| compound | space group | case | theory | remark | result |
|---|---|---|---|---|---|
| zirconium niobium germanide (Zr3Nb2Ge3) | No. 193 | indium-for-germanium substitution, on 1 of 12 sublattice sites | PET-MAD-S 1.6 (machine-learned potential) | - | substitution energy E_sub 1.53 eV |
| ytterbium manganese oxide (YbMnO3) | No. 185 | - | r2SCAN+U | - | electron effective mass for density of states calculations 12 m_0; CB effective density of states at 300 K 9.8e+20 per cm³; energy of the next same-spin conduction band above the lowest conduction band 0.00 eV; absolute energy difference between the majority- and minority-spin conduction band edges 0.51 eV; valence-band hole effective mass 6.9 m_0; hole DOS effective mass 9.0 m_0 |
| lanthanum copper zinc oxide (La2CuZnO6) | No. 148 | - | r²SCAN | metallic, and in good metals electrons carry most of the heat | longitudinal sound velocity vL 5.76 km s⁻¹; transverse sound velocity 2.73 km s⁻¹; mean sound speed 3.07 km s⁻¹; θD 402 K; minimum phonon thermal conductivity 1.2 W/m-K |
| Na3P3O6N3H3·H2O | C2 | - | r²SCAN | - | energy above the ground-state hull 27 meV atom⁻¹; cohesive energy 4.39 eV per atom; density ρ 2.40 g/cm^3 |
| GdAt3 | R-3 | - | r2SCAN+rVV10 | - | calculated smallest valence-to-conduction band separation at the same k-point 2.16 eV; calculated fundamental gap including spin–orbit effects 1.20 eV |
| glassy Si0.88Al0.12OxNy (N/(N+O) = 0.66) | - | - | r²SCAN | a learned potential made the glass | static relative permittivity 7.59 |
| lanthanum yttrium sulfide (La3YS6) | No. 148 | - | r²SCAN | - | Eg (r2SCAN, no SOC) 3.11 eV |
| glassy Zr0.67Al0.33OxNy (N/(N+O) = 0.49) | - | - | r2SCAN+rVV10 | a learned potential made the glass | optical relative permittivity ε_opt 5.62; static relative permittivity 23.8 |
| Cu-Ni-Al compound CuNi5Al2 | No. 139 | - | GGA-PBEsol | - | lowest optical phonon frequency at Γ (imaginary shown as negative) 123.7 cm-1 |
| K4AuICl2 | No. 10 | - | r2SCAN+rVV10 | - | average Bader charge of K 0.83 e; average Bader charge of Au -0.80 e; average Bader charge of I -0.80 e; average Bader charge of Cl -0.86 e |
| K2ZnP4O12 | Cc | - | r²SCAN | - | hole effective mass at 18 degrees from the crystallographic a direction 4.1 m_0; hole eff. mass (b direction) 5.7 m_0; hole effective mass at 18° from the normal to the ab plane 12 m_0 |
| VRuRh6Ir | Cmmm | - | r²SCAN | - | Ep,mid/Ep,max of the three principal plasma energies 0.98; planar-surface αs 21 %; visible light transmission (VLT) at 10 nm film thickness 8 %; localised surface plasmon Q factor (−ε1/ε2) for 633 nm light 0.71; optical reflectance for 633 nm light 78 %; polarization-dependent reflectance difference (633 nm) 1 points |